Computed values

| Compound | Symmetry | Case | Method | Remark | Result |
|---|---|---|---|---|---|
| B3 BeSe | - | Mg substitutional on Be, at the chemical potential limit most favorable to the defect | r2SCAN with HSE06 band edges | - | formation energy with Fermi level at valence band top (charge 0) 0.81 eV |
| trigonal rubidium sodium zinc phosphide RbNaZn2P2 | P-3m1 | Na monovacancy, at the chemical potential limit most favorable to the defect | r2SCAN with HSE06 band edges | - | formation energy with Fermi level at valence band top (charge 0) 1.44 eV; formation energy with Fermi level at valence band top (charge -1) 1.48 eV |
| Ruddlesden-Popper O4Sr2Ti | I4/mmm | N substitutional on O, Wyckoff position 4c at (0, 0.5, 0), growth conditions giving the defect its lowest formation energy | r2SCAN with HSE06 band edges | further charges may be stable | formation energy with Fermi level at valence band top (charge +3) -2.11 eV; formation energy with Fermi level at valence band top (charge +2) -0.96 eV; formation energy with Fermi level at valence band top (charge +1) 0.55 eV; formation energy with Fermi level at valence band top (charge 0) 1.87 eV; formation energy with Fermi level at valence band top (charge -1) 3.51 eV |
| Cu2CdGeTe2Se2 | C2 | Li on Cd's site, in the growth that favours it most | r2SCAN+rVV10 with HSE06 band edges | - | formation energy with Fermi level at valence band top (charge 0) 0.62 eV; formation energy with Fermi level at valence band top (charge -1) 0.65 eV |